Computed values

formula & space group & functional & volume [Å³ per atom] \\
\hline
Ca$_{2}$SnTe$_{3}$ & Immm & r²SCAN & 32.8 \\
ordered AgIn$_{0.5}$Ga$_{0.5}$Se$_{2}$ & I$\bar{4}$ & r²SCAN & 26.5 \\
ScGaSiO5 & Pnnm & r²SCAN & 12.5 \\
Mg3WP4 & P1 & r²SCAN+rVV10 & 18.5 \\
CNbRuTi & P$\bar{6}$m2 & r²SCAN+SOC & 13.2 \\
MoP2 & Fd-3m & r²SCAN & 46.3 \\
C$_{9}$H$_{6}$O & P2$_{1}$2$_{1}$2$_{1}$ & r²SCAN+rVV10 & 10.0 \\
CaF$_{6}$Zn$_{2}$ & C2/m & r²SCAN & 13.5 \\